DFT results

RS-DDH run on RbLiCrO₄ (#159) finished: calculated widest gap near the Fermi level = 6.183 eV, calculated gap between filled and empty levels = 6.183 eV
r2SCAN run on Hf5Ga2Bi (I4/mcm) finished: states at the Fermi level per eV per atom of its element (Hf 5d) = 1.13, states at the Fermi level per eV per atom of its element (Ga 4s) = 0.010, states at the Fermi level per eV per atom of its element (Ga 4p) = 0.23, states at the Fermi level per eV per atom of its element (Bi 6s) = 0.011, states at the Fermi level per eV per atom of its element (Bi 6p) = 0.081
r2SCAN run on Mg₂MnTiN₄ (#10) finished: energy above hull = 22 meV/atom, cohesive energy = 5.00 eV/atom, density = 4.57 g/cm³
r2SCAN run on MgZrPdZn (F-43m) finished: energy of formation = -0.51 eV per atom
r²SCAN+U run on K2NiF4-type SrLaCoO₄ (#107) finished: shear modulus = 92.8 GPa, Young's modulus = 234 GPa, Poisson ratio = 0.26, density = 6.53 g/cm³, hydrostatic bulk modulus = 162 GPa, universal anisotropy index = 0.18
r2SCAN run on ordered MgIn₀.₅Ga₀.₅ (#123) finished: energy of formation = -0.13 eV per atom
r²SCAN+rVV10 run on TiSnTe₄ (#156), (0001) plane strained biaxially by -1.5% finished: volume = 30.2 Å³ per atom
PET-MAD-S 1.6 (machine-learned potential) run on Nb8Ru (I4/mmm) finished: energy of formation = -0.10 eV per atom